Calculated properties

compound & symmetry & case & theory & remark & calculated band-gap energy [eV] & lab value \\
\hline
Nb$_2$Ni & #140 & - & rMS-RPBEl & - & 0.00 & - \\
Fe$_3$Pd & #10 & - & PBEsol+SOC & - & 0.00 & - \\
Tl$_2$Ag$_2$ZrS$_4$ & #12 & - & HSE & - & 1.44 & - \\
CuInS$_2$ & #160 & - & AM05 & - & 0.00 & CuInS2 (chalcopyrite, I-42d): band gap = 1.5 eV \\
C$_{18}$H$_{14}$O$_2$Se$_2$ & #2 & under biaxial strain of +1.5% in the (010) plane & DD-r2SCANH & doubtful: the k-mesh, or the interpolation on it, may be too coarse & 1.37 & - \\
MgCdHgS$_3$ & #44 & - & HSE & - & 2.00 & - \\
rocksalt TbSb & - & - & HSE & 4f levels left out & 0.00 & - \\
EuAl$_4$ & #139 & - & r²SCAN & - & 0.00 & - \\
Sr$_2$CuO$_2$(CO$_3$) & #87 & - & r²SCAN & - & 0.54 & - \\
BaO & P63/m & - & GW (G0W0@HSE06) & - & 2.88 & BaO (Fm-3m): band gap = 4.2 eV (single crystal) \\
K$_2$Fe(SO$_4$)$_2$·2H$_2$O & #2 & - & r2SCAN+U & - & 3.64 & - \\
Ga$_3$Al$_2$N$_2$Sb$_3$ & #160 & - & r2SCAN+D4 & - & 0.00 & - \\
BaPdSi & #14 & - & HSE & - & 0.00 & - \\
CoNi2Pt4Cu & P4mm & - & HSE & - & 0.00 & - \\
Au3Al2GaSe6 & C2/m & - & GGA-PBEsol & - & 0.56 & - \\
KGaH$_4$ & #62 & - & HSE & - & 6.24 & - \\